Calculated properties

| compound | space group | functional | energy above hull [meV/atom] | cohesive energy [eV/atom] | states at Fermi level [per eV per atom] | unenhanced Sommerfeld coefficient [mJ/(mol K²)] | density [g/cm³] | formation energy with spin-orbit coupling [eV/atom] |
|---|---|---|---|---|---|---|---|---|
| PdGeTe4 | #10 | r²SCAN+rVV10 | 23 | 3.26 | 0.42 | 5.88 | 7.47 | -0.172 |